{"formula": "δ-Ni2Si(001)/rhombohedral YOF(01-12), coincidence cell 3", "xc": "r²SCAN+rVV10 with HSE06 band edges", "remark": "this method failed a lab check: a barrier's change between two metals on one substrate", "electron barrier [eV]": 2.29, "hole barrier [eV]": 4.37}
{"formula": "Pb(001)/Ca-terminated orthorhombic perovskite-type CaZrO3(010) interface", "xc": "r²SCAN+rVV10 with HSE06 band edges", "electron barrier [eV]": 2.23}
{"formula": "NbB2 on ZnS(001)", "xc": "r²SCAN with HSE06 band edges", "remark": "this method failed a lab check: a barrier's change between two contacts on one III–V crystal; this method failed a lab check: a barrier's change between two nitrides or other such compounds on Si or Ge", "electron barrier [eV]": 1.15, "hole barrier [eV]": 2.21}
{"formula": "MgIr2 on GaP(110)", "xc": "r²SCAN with HSE06 band edges", "remark": "this method failed its lab check", "electron barrier [eV]": 1.18, "hole barrier [eV]": 1.05}
{"formula": "ZrAs–Si(111) interface", "xc": "r²SCAN with HSE06 band edges", "remark": "this method failed its lab check", "electron barrier [eV]": -0.01, "hole barrier [eV]": 1.13}
{"formula": "NbC–BeTe(110) interface", "xc": "r²SCAN with HSE06 band edges", "remark": "this method failed a lab check: a barrier's change between two contacts on one III–V crystal; this method failed a lab check: a barrier's change between two nitrides or other such compounds on Si or Ge", "electron barrier [eV]": 1.56, "hole barrier [eV]": 0.847}
{"formula": "K–AlSb(001) interface", "xc": "r²SCAN with HSE06 band edges", "remark": "this method failed a lab check: a barrier's change between two contacts on one III–V crystal; this method failed a lab check: a barrier's change between two nitrides or other such compounds on Si or Ge", "electron barrier [eV]": 0.742, "hole barrier [eV]": 0.830}
{"formula": "Nb5Si3–CdZnTe2(001) interface", "xc": "r²SCAN with HSE06 band edges", "remark": "this method failed its lab check", "electron barrier [eV]": 1.17, "hole barrier [eV]": 0.31}
{"formula": "V(110)/HfO2(001) (baddeleyite type) interface", "xc": "r²SCAN+rVV10 with HSE06 band edges", "electron barrier [eV]": 1.48}
{"formula": "monolayer antimonene on Ni(111)", "xc": "r²SCAN+rVV10 with HSE06 band edges", "remark": "this method failed a lab check: a barrier's change between two contacts, against spectra", "electron barrier [eV]": 0.891, "hole barrier [eV]": 0.578}
{"formula": "Pm-3m Ti3AlC(100) on F-43m CdSe(110)", "xc": "r²SCAN+rVV10 with HSE06 band edges", "remark": "this method failed a lab check: a barrier's change between two metals on one substrate", "electron barrier [eV]": -0.46, "hole barrier [eV]": 1.85}
{"formula": "YTe on GaN(0001)", "xc": "r²SCAN with HSE06 band edges", "remark": "this method failed its lab check", "electron barrier [eV]": 0.02, "hole barrier [eV]": 3.13}
{"formula": "Ni(001) on Ti-ended CaTiO3(010) (orthorhombic perovskite structure)", "xc": "r²SCAN+rVV10 with HSE06 band edges", "electron barrier [eV]": 0.52}
{"formula": "a-Nb0.6Ga0.4O2.1 on top of 4H-SiC", "xc": "r²SCAN with hybrid band edges", "remark": "a learned potential made the glass; this method failed a lab check: barrier for electrons", "electron barrier [eV]": -0.215}
{"formula": "trigonal Sc2C(0001)/fluorite CaF2(111)", "xc": "r²SCAN+rVV10 with HSE06 band edges", "remark": "this method failed a lab check: a barrier's change between two metals on one substrate", "electron barrier [eV]": 1.53, "hole barrier [eV]": 7.97}
{"formula": "cubic LaMg(110)/hexagonal InN(11-20)", "xc": "r²SCAN+rVV10 with HSE06 band edges", "remark": "this method failed a lab check: a barrier's change between two metals on one substrate", "electron barrier [eV]": -0.80, "hole barrier [eV]": 1.49}
{"formula": "bcc Ta(110)/antifluorite Li2O(111)", "xc": "r²SCAN+rVV10 with HSE06 band edges", "remark": "this method failed a lab check: a barrier's change between two metals on one substrate", "electron barrier [eV]": 2.66, "hole barrier [eV]": 4.01}
{"formula": "Cr–Ga2AsP(110) interface", "xc": "r²SCAN with HSE06 band edges", "remark": "this method failed a lab check: a barrier's change between two contacts on one III–V crystal; this method failed a lab check: a barrier's change between two nitrides or other such compounds on Si or Ge", "electron barrier [eV]": 0.79, "hole barrier [eV]": 1.02}
{"formula": "fcc Pt(100)/olivine-type BeAl2O4(100)", "xc": "r²SCAN+rVV10 with HSE06 band edges", "remark": "this method failed a lab check: a barrier's change between two metals on one substrate", "electron barrier [eV]": 5.65, "hole barrier [eV]": 2.75}
{"formula": "In(101)/1L TiS3 contact", "xc": "r²SCAN+rVV10 with HSE06 band edges", "remark": "this method failed a lab check: a barrier's change between two contacts, against spectra", "electron barrier [eV]": 0.186, "hole barrier [eV]": 0.929}
{"formula": "C2/m Ni3Sn4(001) on P-4m2 InGaSb2(001) [zincblende (100)]", "xc": "r²SCAN+rVV10 with HSE06 band edges", "remark": "this method failed a lab check: a barrier's change between two metals on one substrate", "electron barrier [eV]": 0.13, "hole barrier [eV]": -0.02}
{"formula": "cubic BaMoO3(111)/hexagonal MoTe2(0001)", "xc": "r²SCAN+rVV10 with HSE06 band edges", "remark": "this method failed a lab check: a barrier's change between two metals on one substrate", "electron barrier [eV]": 0.506, "hole barrier [eV]": 0.702}
{"formula": "Pm-3m YMg(110) on F-43m ScPdSb(110)", "xc": "r²SCAN+rVV10 with HSE06 band edges", "remark": "this method failed a lab check: a barrier's change between two metals on one substrate", "electron barrier [eV]": 0.347, "hole barrier [eV]": 0.0528}
{"formula": "tetragonal V5Si3(100)/cubic Ca3SnO(100)", "xc": "r²SCAN+rVV10 with HSE06 band edges", "remark": "this method failed a lab check: a barrier's change between two metals on one substrate", "electron barrier [eV]": 0.28, "hole barrier [eV]": -0.04}